Calculated properties

orthorhombic Ta2NbB2 [Cmmm]; r2SCAN; bulk modulus: 257 GPa
trigonal Ca2Hg3CdO6 [P-3m1]; r2SCAN; bulk modulus: 82 GPa
SrHfSi2O7 [Cmcm]; PBEsol; bulk modulus: 95 GPa
orthorhombic Sr3Ni7N4 [Immm]; r2SCAN; bulk modulus: 108 GPa
trigonal Mn4SiB [P3m1]; r2SCAN; bulk modulus: 115 GPa
hexagonal Hg2NCl [P63/mmc]; PET-MAD-S 1.6 (machine-learned potential); bulk modulus: 57 GPa
rhombohedral Sc8GeSe4S3 [R-3m]; r2SCAN; bulk modulus: 91 GPa
tetragonal ScPt7Ge2 [I4/mmm]; r2SCAN; bulk modulus: 206 GPa
trigonal HfNb3Zn8 [P3m1]; r2SCAN; bulk modulus: 144 GPa
orthorhombic Pt3Ni3Mg2 [Pmmm]; PBEsol; bulk modulus: 178 GPa
ZnCoTi(PO4)3 [R3c]; r2SCAN+U; bulk modulus: 147 GPa
hexagonal Y3Mg3PdCuGa [P-6]; r2SCAN; bulk modulus: 67 GPa
tetragonal MnFeGa [P4/nmm]; r2SCAN; bulk modulus: 121 GPa
Mn3Co4Al [Im-3m]; r2SCAN; bulk modulus: 202 GPa
Ca13Y6F43 [R3]; r2SCAN; bulk modulus: 91 GPa
cubic ordered Fe3Si0.5Ge0.5 [Pm-3], superlattice with a 1 + 1 repeat; PBEsol; bulk modulus: 182 GPa